DFT results

Calculations on Th₂Al (I4/mcm, tetragonal) with r2SCAN yield an average partial charge on thorium by Bader partitioning of 0.47 e and an average partial charge on aluminum by Bader partitioning of -0.94 e.